{"compound": "Hf4V", "space_group": "#12", "method": "r2SCAN", "average distance from V to its 8 nearest neighbors [angstrom]": 2.924}